First-principles data

r2SCAN meta-GGA predicts that He in an interstitial position in Pd4Ge (space group P-1) has an E_b of one added He atom of -2.81 eV, a relaxation volume Ω_rel of an interstitial helium atom of 11.7 Å³ and a ΔM_tot of the cell on adding one He atom of 0.00 Bohr magnetons.

r2SCAN meta-GGA gives He in an interstitial position in Hf2Al3C4 (space group P63/mmc) an E_b of one added He atom of -2.10 eV, a relaxation volume Ω_rel of an interstitial helium atom of 3.2 Å³ and a ΔM_tot of the cell on adding one He atom of 0.00 Bohr magnetons.